Calculated properties

| Formula | Symmetry | Theory | Result |
|---|---|---|---|
| TcTiO₄ | No. 14 | r2SCAN+U | D_calc 5.43 g/cm3; signed distance to the hull of all other phases (positive above) 11 meV per atom |
| Pt₅Ac₃ | No. 189 | DFT-r2SCAN | D_calc 14.20 g/cm3; signed distance to the hull of all other phases (positive above) 10 meV per atom; crystal binding energy relative to isolated atoms 6.03 eV atom⁻¹; N(E_F) 0.39 per eV per atom |
| Mg₃YAs₃ | No. 160 | r2SCAN+rVV10 | D_calc 3.86 g/cm3; signed distance to the hull of all other phases (positive above) 58 meV per atom; crystal binding energy relative to isolated atoms 3.73 eV atom⁻¹ |
| Be₂SrSi₂O₇ | No. 31 | DFT-r2SCAN | D_calc 3.56 g/cm3; signed distance to the hull of all other phases (positive above) -8 meV per atom; crystal binding energy relative to isolated atoms 6.35 eV atom⁻¹ |
| ordered Al₀.₅Ga₀.₅F₃ | No. 148 | DFT-PBEsol | D_calc 3.859 g/cm3; avg. NN distance r_NN 1.823 Å; unit cell dimension a 4.948 Å; cell parameter along the c axis 12.83 Å; mean interatomic distance between aluminum and its 6 nearest neighbouring atoms 1.813 Å; mean interatomic distance between gallium and its 6 nearest neighbouring atoms 1.896 Å |
| KCu3Cd(CN)6 | R3 | DFT-r2SCAN | D_calc 2.43 g/cm3; signed distance to the hull of all other phases (positive above) 293 meV per atom; crystal binding energy relative to isolated atoms 4.98 eV atom⁻¹ |
| Ba7Sr | Fm-3m | DFT-r2SCAN | D_calc 3.322 g/cm3; avg. NN distance r_NN 4.525 Å; unit cell dimension a 12.80 Å; mean interatomic distance between strontium and its 12 nearest neighbouring atoms 4.525 Å; mean interatomic distance between barium and its 12 nearest neighbouring atoms 4.525 Å |
| ReMnPb₂O₆ | No. 107 | r2SCAN+U | D_calc 8.96 g/cm3; signed distance to the hull of all other phases (positive above) 6 meV per atom |